Computed values

- Pu$_{2}$ZnF$_{8}$ (space group #12): DFT (r2SCAN) sizes of spin moments (with spin-orbit coupling, Pu) 4.18 μB
- CsCoScTe3 (space group Cmcm): r2SCAN+rVV10 sizes of spin moments (with spin-orbit coupling, Co) 2.20 μB
- Hf$_{2}$CoLaN$_{4}$ (space group #63): DFT (r2SCAN) sizes of spin moments (with spin-orbit coupling, Co) 1.69 μB, net spin moment (with spin-orbit coupling) 2.03 μB per formula unit
- Pt$_{3}$CrY$_{2}$Ge$_{4}$ (space group #115): DFT (r2SCAN) sizes of spin moments (with spin-orbit coupling, Cr) 3.03 μB
- U$_{2}$PaCs$_{3}$Se$_{6}$ (space group #12): r2SCAN+rVV10 sizes of spin moments (with spin-orbit coupling, Pa) 1.11 μB, sizes of spin moments (with spin-orbit coupling, U) 2.52 μB
- Cs$_{3}$CmSb$_{2}$O$_{6}$ (space group #164): DFT (r2SCAN) sizes of spin moments (with spin-orbit coupling, Cm) 6.25 μB
- Ba2PbPuO6 (space group Fm-3m): DFT (r2SCAN) sizes of spin moments (with spin-orbit coupling, Pu) 3.28 μB
- PuZn$_{2}$TlCl$_{8}$ (space group #148): r2SCAN+U sizes of spin moments (with spin-orbit coupling, Pu) 4.57 μB, net spin moment (with spin-orbit coupling) 4.86 μB per formula unit
- NaTlTcF6 (space group P-31c, No. 163): DFT (r2SCAN) sizes of spin moments (with spin-orbit coupling, Tc) 1.73 μB
- NiPbRb$_{2}$F$_{6}$ (space group #225): r2SCAN+U sizes of spin moments (with spin-orbit coupling, Ni) 1.74 μB